CaMnRhSi2 (I-4m2)
functional: r2SCAN
interband imaginary permittivity ε″ at 3 eV: 12
interband imaginary permittivity ε″ at 5 eV: 5.8

Cl2FeO2Sn2 (C2/m)
functional: r2SCAN+U+rVV10
net magnetization: 0.00 Bohr magnetons per atom

Ca4O6Pt (R-3c)
functional: r2SCAN
Pt–O nearest-neighbor distance: 2.03 angstrom
Ca–O nearest-neighbor distance: 2.32 angstrom

Ba2Ga2O13Ti4 (C2/m)
functional: r2SCAN+U
mean atomic volume: 12.6 A^3/atom

S-Ge-Se-P glass (30 at.% Ge, 20 at.% Se and 10 at.% P, balance S)
functional: r2SCAN+rVV10
remark: a learned potential made the glass
density ρ: 3.32 g/cm3

(1 0 0) Ag2BaGeS4 surface (I-42m), top layer 2 S, then BaAg2Ge, from the bulk band edges
functional: r2SCAN
surface IP: 5.13 eV

CrNa2Pa2Se6 (P-1)
functional: r2SCAN+rVV10
mean atomic volume: 27.0 A^3/atom

B2Co8NiSi4 (I-42m)
functional: r2SCAN
bulk modulus K: 230 GPa

Cu5InY12 (Immm)
functional: r2SCAN
real part of the dielectric constant at a wavelength of 633 nm: -6.4
optical dielectric constant (imaginary part, 633 nm): 16

stannite Cu2SiTe4Zn
functional: PBEsol
density ρ: 5.84 g/cm3
E_hull (compound itself excluded from the hull): 10 meV per atom
experiment: density 5.77 g/cm³ (stannite, 300 K, X-ray)

CHfInTi (P63mc)
functional: r2SCAN
single-crystal elastic constant C11: 294 GPa
single-crystal elastic constant C12: 67.8 GPa
single-crystal elastic constant C13: 61.3 GPa
single-crystal elastic constant C33: 260 GPa
single-crystal elastic constant C44: 90.2 GPa

AsCa5Mo4O20 (I41/a)
functional: r2SCAN+U
mean atomic volume: 12.8 A^3/atom